crystal	symmetry	theory	result
ordered ZnSe$_{0.8}$Te$_{0.2}$	No. 12	r2SCAN meta-GGA	unit cell volume 401.8 Å³; number of atoms in the cell 20
O3-LiNiO$_{2}$	-	MACE-MPA-0 (machine-learned potential)	volume of the unit cell (hexagonal axes) 104.4 Å³; number of formula units Z 3; volume per atom 8.702 Å³
FePd$_{4}$Co$_{4}$	No. 12	EAM (force field)	unit cell volume 234.2 Å³; number of atoms in the cell 18
YCu	No. 194	DFT-LDA	unit cell volume (4 atoms) 82.64 Å³
HoHTe	No. 187	r2SCAN meta-GGA	conventional cell volume (Z = 1) 57.39 Å³
beta-ZrNCl	-	DFT-LDA	unit cell volume (hexagonal axes) 296.6 Å³; number of atoms in the cell 18
Fe$_{2}$Pd$_{5}$In	No. 123	r2SCAN meta-GGA	volume of the conventional unit cell (Z = 1) 119.4 Å³
Nb$_{3}$B$_{4}$	No. 71	r²SCAN+SOC	cell volume V 146.4 Å³; number of atoms in the cell 14
MgCoPb	No. 129	r2SCAN meta-GGA	unit cell volume (6 atoms) 112.7 Å³
Mo	No. 225	rVV10	unit-cell volume 65.50 Å³; number of atoms in the cell 4; volume per atom 16.38 Å³
TiO$_{2}$	No. 137	SevenNet-0 (machine-learned potential)	cell volume (6 atoms) 60.81 Å³
Pd$_{4}$Hg$_{2}$SbTe$_{2}$	No. 194	r2SCAN meta-GGA	unit cell volume 385.7 Å³; number of formula units Z 2
Ta	Fm-3m	rSCAN	unit cell volume (4 atoms) 74.48 Å³
LiAl$_{2}$	No. 225	PET-OMAD-S (machine-learned potential)	volume of the conventional unit cell 206.8 Å³; number of formula units Z 4
Y2OCl3	C2/m	r²SCAN+rVV10	unit cell volume (Z = 4) 520.6 Å³
C$_{13}$H$_{11}$NO$_{4}$	No. 2	r²SCAN+rVV10	cell volume 532.4 Å³; number of atoms in the cell 58; volume per atom 9.180 Å³